Simulation summary

With MACE-MPA-0 (machine-learned potential), we obtain for a neutral Si-site vacancy (V(Si)) in BaZnAlSi2 (space group I-4m2, tetragonal) (25-atom cell, from the pure elements) (remark: doubtful: it relaxed to a cell whose proportions differ from the given one's by over 8%) a formation enthalpy of 0.79 eV.

With HSE06 hybrid DFT, we obtain for a neutral O-site vacancy (V(O)) in TiGeBAsO8 (space group P31, trigonal) (O-rich) a formation enthalpy of 1.39 eV.

With rVV10, we obtain for a neutral Mo-site vacancy (V(Mo)) in SnMoSe4 (space group Cm, monoclinic) (36-atom cell, from the pure elements) a formation enthalpy of 2.13 eV.

With r2SCAN meta-GGA, we obtain for a neutral Mn vacancy in tetragonal Mn2Sb (space group P4/nmm) (site 2a at 0.75 0.25 0, Mn-rich) a formation enthalpy of 0.19 eV.

Calculations on a neutral Mn-site vacancy (V(Mn)) (site 1 of 2) in RuMn3S6 (space group R-3, rhombohedral) (30-atom cell, from the pure elements) with r2SCAN meta-GGA (remark: not the ground state; doubtful) yield a formation enthalpy of 3.03 eV.

With BEEF-vdW, we obtain for a neutral Co interstitial in Ba2LaRuO6 (space group R-3) (30-atom cell, from the pure elements) (remark: not the ground state; doubtful: it includes the strain energy of another functional's geometry) a formation enthalpy of 2.77 eV.

With HSE06+D3(BJ), we obtain for a neutral Hf vacancy (site 1 of 4) in Hf4SSe3Te4 (space group Pm) (24-atom cell, from the pure elements) (remark: doubtful: it includes the strain energy of another functional's geometry) a formation enthalpy of 5.25 eV.

Calculations on a neutral Ag-site vacancy (V(Ag)) in φ-AgIn2 (Ag-rich) with r2SCAN meta-GGA yield a formation enthalpy of 0.35 eV.